crystal; symmetry; case; theory; remark; result; experimental value
tetragonal Al2SnTe; I-42d, No. 122; Mössbauer signal from 119Sn nuclei; r2SCAN+rVV10; -; "Sn isomer shift relative to CaSnO3 or SnO2 1.74 mm/s; Sn quadrupole splitting 0.06 mm/s; EFG Vzz (Sn) -0.78 ×10²¹ V/m²; electric field gradient asymmetry η at the tin nucleus 0.00"; -
tetragonal Cr8Ir; I4/mmm, No. 139; -1.5% [001] uniaxial strain; GGA-PBEsol; -; "D(E) averaged from about 0.2 eV below to about 0.2 eV above EF 1.027 states/eV per atom; strain energy Es 3.494 meV per atom; longitudinal stress in uniaxial tension (+) or compression (−) -6.572 GPa"; -
monoclinic Sr5Rh2Zn5; C2/m, No. 12; -; r²SCAN; -; "CIE L* 78; color coordinate a* 0.00; b* value 1; C*ab 2"; -
CsNS2O4F2; P21/c; -; r²SCAN; -; formation energy per atom -1.50 eV/atom; -
BaSr2Zn6; P6/mmm; -; r²SCAN; -; product of resistivity and electron mean free path along the least favourable axis 13.7 ×10⁻¹⁶ Ω m²; -
chalcopyrite CuAlS2; I-42d; on the r2SCAN structure; HISS; -; calculated minimum direct band gap 3.63 eV; band gap = 3.5 eV (chalcopyrite, direct)
rhombohedral SrMg2Au2Pb2; R-3m, No. 166; -; rMS-RPBEl; -; D(E) averaged from about 0.2 eV below to about 0.2 eV above EF 0.297 states/eV per atom; -
monoclinic Na2Mg2WO6; C2/m, No. 12; -; r2SCAN shifted to the HSE06 gap; -; "n∞ 1.87; ε∞ 3.50; n(589 nm) 1.92; long-wavelength refractive-index anisotropy 0.100; optical birefringence at 589 nm 0.111; Abbe number (νd) 27"; -
Al-terminated AlB2(0001) covered by Sr(111); -; -; r2SCAN+rVV10; -; interface distance d_int 2.79 Å; -
orthorhombic Y2Ag2Ga3; Cmcm, No. 63; -; r²SCAN; -; "reflectivity (450 nm) 46 %; reflectivity (550 nm) 48 %; reflectivity (633 nm) 49 %; reflectivity (650 nm) 50 %"; -
triclinic K2In2IBr5; P1, No. 1; -; GGA-PBEsol; -; bulk modulus B 16 GPa; -
rhombohedral RbPt2S3; R-3m, No. 166; temp. 600 K; r²SCAN; -; "50% quantile of the κL-weighted phonon frequency distribution 57 cm-1; 90% quantile of the κL-weighted phonon frequency distribution 171 cm-1"; -
orthorhombic sodium trithiophosphate; Cmc21, No. 36; electron transport; r2SCAN+SOC; -; "maximum power factor divided by relaxation time at 300 K with a Seebeck coefficient magnitude of at least 100 μV/K 4.2 ×10¹⁰ W/(m K² s); maximum power factor divided by relaxation time at 600 K with a Seebeck coefficient magnitude of at least 100 μV/K 18 ×10¹⁰ W/(m K² s)"; -
hexagonal SrGaGe; P63/mmc, No. 194; -; r²SCAN; -; "unscreened Drude ħω_p 2.86 eV; minimum unscreened ħω_p over polarizations 2.47 eV; first (lowest) plasmon energy 12.90 eV; αs (opaque sample) 53 %; width of the hyperbolic region 0.23 eV"; -
tetragonal MoFe2Rh5; I4/mmm, No. 139; -; r²SCAN; -; electronic DOS at the Fermi energy 0.65 per eV per atom; -
orthorhombic Sr2MgGa3; Fmmm, No. 69; -; r²SCAN; -; "imaginary part of the interband dielectric function at 0.5 eV 62; imaginary part of the interband dielectric function at 0.75 eV 48; imaginary part of the interband dielectric function at 1 eV 25; imaginary part of the interband dielectric function at 1.25 eV 22; imaginary part of the interband dielectric function at 1.5 eV 21; imaginary part of the interband dielectric function at 2 eV 18"; -
triclinic BaSbS2F; P-1, No. 2; -; r2SCAN+rVV10; -; "occupation n_3p per S atom 4.8; occupied S 3p band centre relative to the VBM -1.61 eV; occupation n_2p per F atom 5.8; occupied F 2p band centre relative to the VBM -3.52 eV"; -
monoclinic SrEu(CN2)Cl2; Cm, No. 8; -; r²SCAN; -; formation energy per atom -1.79 eV/atom; -
tetragonal Rb2NiO2; I4/mmm, No. 139; -; r2SCAN+U; -; "maximum atomic magnetic moment μ_max 1.35 μ_B; magnetization 0.00 T; energy of the lowest non-ferromagnetic order relative to the ferromagnetic state -4 meV per magnetic atom"; -
tetragonal Ba2C; P4/mmm, No. 123; -; r²SCAN; -; formation energy per atom -0.04 eV/atom; -
KCuS; Pnma; at 300 K; r2SCAN+rVV10; -; "median speed of the phonons responsible for heat conduction along the hardest heat-flow direction 1.1 km/s; median heat-carrier lifetime in the least thermally conductive direction 8.9 ps"; -
monoclinic KYSiS4; P21, No. 4; -; r²SCAN; -; "ΔE_hull 0.0 meV per atom; cohesive energy 4.71 eV/atom; calculated density 2.72 g/cc"; -
hexagonal CaGaGe; P63/mmc, No. 194; -; HSE06+SOC; -; "intrinsic electrical conductivity in the a direction divided by the relaxation time at 300 K 68 ×10¹⁸ per Ω m s; intrinsic electrical conductivity in the a direction divided by the relaxation time at 600 K 71 ×10¹⁸ per Ω m s; intrinsic electrical conductivity in the a direction divided by the relaxation time at 900 K 75 ×10¹⁸ per Ω m s; intrinsic c-axis conductivity per unit relaxation time (σc/τ) at T = 900 K 170 ×10¹⁸ per Ω m s"; -
hexagonal YPt6Ga4; P-6m2, No. 187; -; r²SCAN; -; "average volume of yttrium atoms by Bader partitioning 15.1 Å3; average volume of platinum atoms by Bader partitioning 19.9 Å3; average volume of gallium atoms by Bader partitioning 11.3 Å3"; -
orthorhombic distrontium germanide; -; -; r2SCAN+rVV10; -; bulk modulus B 31 GPa; -
orthorhombic MnCoP; Pnma, No. 62; neutral P vacancy defect, μ_P at the P-rich limit; r²SCAN; -; "formation energy before geometry optimization 3.96 eV; ΔM_tot 4.6 μ_B"; -
hexagonal Ni2HfSb; P63/mmc, No. 194; -; r²SCAN; -; "shear modulus G 69.3 GPa; Young's modulus 182 GPa; Poisson's coefficient ν 0.32; calculated density 11.1 g/cc; bulk modulus B 162 GPa; Ranganathan–Ostoja-Starzewski anisotropy index 0.13"; -
La2IrAuGa; P21/m; -; r²SCAN; -; bulk modulus B 66 GPa; -
Sr6PbFe4O10Br4Cl2; P-4m2; couplings: orders-hse06, transition: Néel, kelvin: 300; UppASD on a fit to orders in HSE06; -; "maximum spin-wave frequency at 300 K 22.4 THz; line width Δν of the topmost magnon mode at 300 K 1.8 THz; T_N used for spin dynamics 631 K"; -
glassy La0.41Hf0.24Nb0.18Ti0.17Ox; -; -; r²SCAN; a learned potential made the glass; static relative permittivity εr 24.145; -
tetragonal Cs2Ga3; I4/mmm, No. 139; -; r²SCAN; -; calculated bandgap 0.06 eV; -
triclinic Fe2CoAs2P4; P-1, No. 2; gap: HSE06; Meep, on r2SCAN with the gap of HSE06; -; "best focus (BF) difference between two pitches on the photomask 6.0 nm; dense-line contrast of the mask 92.3 %"; -